| Crystal | Space group | Case | Method | Remark | Result |
|---|---|---|---|---|---|
| Nb₃CN₂ | P6̄2m | - | PET-OMAD-S (machine-learned potential) | - | V/N 10.9 A^3/atom |
| 1L-InSe/titanium diselenide interface | - | - | r2SCAN+rVV10 | - | rigid work of separation 0.233 J m-2; interface distance d 3.402 Å; work function Φ of the contact 5.513 eV; vacuum-level shift ΔE_vac upon sheet adsorption -0.124 eV |
| BeMnGa₄Se₈ | P4̄ | - | r2SCAN | - | Bader partial charge averaged over Be sites 1.63 e; Bader partial charge averaged over Mn sites 1.11 e; Bader partial charge averaged over Ga sites 1.08 e; Bader partial charge averaged over Se sites -0.88 e |
| KBaAs | F-43m | - | SOGGA | doubtful | mean high-frequency relative permittivity 6.405; isotropically averaged refractive index n(λ → ∞) 2.531 |
| thortveitite (Sc₂Si₂O₇) | C2/m | aluminum on the silicon site (Al_Si) | r2SCAN with HSE06 band edges | - | unpaired-spin count for q = +1 0.00; unpaired-spin count for q = 0 1; unpaired-spin count for q = -1 0.00 |
| TiSn3SSe7 | Pm | As substituting for Se (site 3 of 7), 1 in 14 | r2SCAN+D3(BJ) | - | ΔE_sub 1.71 eV |
| CaLaFeSbO₆ | P1 | - | r2SCAN+U | - | C44 68.9 GPa; C55 59.5 GPa; C66 62.2 GPa; C14 -1.7 GPa; C15 1.7 GPa; C16 11.8 GPa |
| CoNbO4 | C2/m | (100) surface, ending in O over Nb, from the bulk band edges | HSE06 | - | surface ionisation energy 10.68 eV |
| bixbyite Dy₂O₃ | - | boron on the oxygen site (B_O) | HSE06 | further charges may be stable | zero-phonon line (ZPL) for hole capture at q = +2 3.61 eV; reorganization energy for hole capture by the q = +2 defect 0.96 eV; mean energy of the phonons coupled to hole capture by a centre of charge +2 54 meV; HR factor S, lower limit (h⁺ capture, charge state +2) 17.7; classical barrier for nonradiative hole capture in charge state +2 1.82 eV; PL peak position for radiative hole capture by the +2 charge state 2.65 eV |
| Cs₃Sb₂ | C2/c | - | r2SCAN+rVV10 | - | ωp 0.67 eV; √⟨v_F²⟩ 1.16 ×10⁵ m/s; electrical resistivity times electron MFP 135 ×10⁻¹⁶ Ω m²; smallest intraband plasma frequency 0.51 eV; ħω_p (max) 0.81 eV; product of resistivity and electron mean free path along the most favourable axis 93.7 ×10⁻¹⁶ Ω m² |
| tellurium dioxide (101) with a Hf₃Al₃C₅ (0001) overlayer | - | - | r2SCAN+rVV10 with HSE06 band edges | this method failed a lab check: a barrier's change between two metals on one substrate | ΦBn 0.67 eV; ΦBp 3.46 eV |
| Ba₇Pd(BO₃)₆ | R3̄ | (112̄0) surface plane, outermost layer a half-occupied layer of Ba₂O₂, subsurface Ba, from the bulk band edges | HSE06 | - | surface electron affinity χ 1.63 eV |